Simulation summary

compound	space group	case	measured	theory	remark	result
Y2Te3	Fddd	-	-	r²SCAN+rVV10	-	lattice thermal conductivity κa at 300 K from r2SCAN BTE calculations 2.82 W/(m·K); BTE-calculated b-direction phonon thermal conductivity κph at 300 K in r2SCAN 3.12 W/(m·K); lattice contribution to the c-axis thermal conductivity at 300 K from Boltzmann transport theory at the r2SCAN level 2.76 W/(m·K); κ-weighted median phonon MFP (r2SCAN, BTE, 300 K) 73.6 nm; isotopically pure average lattice thermal conductivity at 300 K (r2SCAN, BTE) 2.93 W/(m·K); four-phonon (4ph) share of scattering among the phonons responsible for heat transport at 300 K from the Peierls–Boltzmann equation in r2SCAN 5.1 %
orthorhombic ordered Sn0.5Ge0.5O2	Cmmm	temperature: 300	-	DFT (r2SCAN)	-	lattice contribution to the c-axis thermal conductivity at 300 K from Boltzmann transport theory at the r2SCAN level 37.96 W/(m·K)
orthorhombic CsKAuAs	Ama2	lattice fixed to that of RbKAuAs	-	HSEsol+SOC	-	lowest optical-branch frequency at the BZ center (negative for an imaginary mode) 46.95 cm⁻¹
tetragonal Sn2BiTe	I41/amd	-	-	r²SCAN+rVV10	-	interband ε2 at 0.5 eV 78; interband ε2 at 0.75 eV 34; interband ε2 at 1 eV 65; interband ε2 at 1.25 eV 59; interband ε2 at 1.5 eV 49; interband ε2 at 2 eV 28
hexagonal VWCo6	P-6m2	-	-	DFT (r2SCAN)	-	vanadium 3d occupation number per atom 3.9; DOS-weighted average of E − EF over occupied V 3d states -2.52 eV; tungsten 5d occupation number per atom 5.1; DOS-weighted average of E − EF over occupied W 5d states -3.71 eV; cobalt 3d occupation number per atom 7.9; DOS-weighted average of E − EF over occupied Co 3d states -2.24 eV
TiPtAu	-	(001) film, about 8 Å thick (on the ordered crystal's own axes), with Zn for the outermost Au	-	hybrid DFT (HSE06)	doubtful	WF 4.4 eV
orthorhombic V4MoCr3	Pmmm	-	-	DFT (r2SCAN)	metallic, and in good metals electrons carry most of the heat	B/G 1.95; longitudinal wave speed cL 5.61 km s⁻¹; shear sound velocity 3.10 km s⁻¹; vm 3.45 km s⁻¹; Debye temperature (ΘD) 436 K; κ_min 1.2 W/(m·K)
Ca2Ta2O7	Fd-3m	-	-	hybrid DFT (HSE06)	-	computed Eg 3.8 eV
rhombohedral CrV3(PO4)6	R3	-	-	r²SCAN+U	-	spacing between the uppermost valence band and the next one of like spin 0.00 eV; energy distance to the opposite-spin VBM 0.75 eV
orthorhombic Ba2BiScO5	Cmc21	hole carriers	-	r²SCAN with spin–orbit coupling	The holes are so heavy that they may hop rather than move in bands, which the calculation assumes	max. power factor/τ (T = 300 K) 12 ×10¹⁰ W/(m K² s); max. power factor/τ (T = 600 K) 17 ×10¹⁰ W/(m K² s); max. power factor/τ (T = 900 K) 17 ×10¹⁰ W/(m K² s)
C28H32CdN2O4P2S4	P-1	-	-	r²SCAN+rVV10	-	stiffness coefficient c45 -1.2 GPa; stiffness coefficient c46 -0.2 GPa; stiffness coefficient c56 -1.1 GPa
gray arsenic	-	+1.2% (0001) biaxial strain	unstrained As (A7, R-3m): highest zone-centre phonon = 257 cm⁻¹ (A1g mode, approximate, Raman spectroscopy)	DFT (LDA)	without LO-TO splitting	highest-frequency Γ mode without LO–TO splitting 230 cm⁻¹